First-principles data

Calculations on Na5 S4 Tl1 (space group #11) with DFT-r2SCAN yield an electron band mass of 0.40 m₀. With r²SCAN + spin-orbit coupling, we obtain for rhenium nitride tetrachloride (space group #79) (remark: The undoped crystal's own electrons and holes change the coefficient by 10 μV/K or more up to 10¹⁹ per cm³ at 900 K, and the second set's often at heavier doping and lower temperature too. Those values hang on the gap, and on giving electrons and holes the same relaxation time. r2SCAN usually makes a gap too narrow. HSE06 gives these bands a gap of 1.87 eV) a Seebeck coefficient S of the undoped material at 900 K of 35 uV/K. Calculations on Cu6 Ga6 Ti1(101) (space group #71) with DFT-r2SCAN (remark: on the TiCu2Ga2 side of (101), with the saddle 0.14 eV below the gas) yield a r2SCAN E_act for surface dissociation of NH3 (gas-phase initial state) of 0.00 eV. Calculations on Ir1 Rh1 W2 (space group #65) with DFT-r2SCAN yield a density of states within about 0.2 eV of the Fermi energy of 0.449 states/eV per atom, an average band velocity magnitude at E_F of 7.026 10⁵ m/s, a polycrystalline shear modulus in the Voigt-Reuss-Hill approximation of 184.7 GPa, a Hill-averaged Young's modulus of 469.0 GPa, a Poisson's ratio (Voigt–Reuss–Hill average) of 0.270 and a longitudinal sound velocity v_l (polycrystalline) of 5.619 km/s. With HSE06 + spin-orbit coupling, we obtain for electrons in Au2SbS2 (space group C2/m) a peak relaxation-time-normalized power factor at 300 K of 10 ×10¹⁰ W/(m K² s), a peak relaxation-time-normalized power factor at 600 K of 20 ×10¹⁰ W/(m K² s) and a peak relaxation-time-normalized power factor at 900 K of 31 ×10¹⁰ W/(m K² s). Calculations on As4 Cu2 O16 Zn3 (space group #1) with r²SCAN+U yield an a-axis lattice thermal conductivity κ_lat at 300 K (r2SCAN+U, phonon BTE) of 1.54 W/m·K, a b-axis κ_L at 300 K from the phonon BTE with r2SCAN+U of 1.07 W/m·K, a r²SCAN+U Boltzmann transport lattice thermal conductivity κ_lat along [001] at 300 K of 2.03 W/m·K, a largest principal value of the r2SCAN+U BTE lattice thermal conductivity tensor at 300 K of 2.25 W/m·K, a thermal-conductivity-weighted median phonon mean free path Λ_50 at 300 K (Boltzmann transport, r2SCAN with Hubbard U) of 27.6 nm and an average lattice thermal conductivity of the isotopically pure crystal at 300 K (BTE, r2SCAN+U) of 1.58 W/m·K. Calculations on Au4 Bi1 Ge1 La2 (space group #164) with DFT-r2SCAN yield an optical dielectric constant (real part, 633 nm) of -3.5 and an ε_2 at 633 nm of 18. Calculations on Br6 Cs1 Mn1 Se1 (space group #1) with r²SCAN+U+rVV10 yield a hole effective mass along a direction 10° from [101] of 1.4 m₀, a hole effective mass along a direction 14° from [10−1] of 9.2 m₀ and a m_h* (2° from b*) of 35 m₀.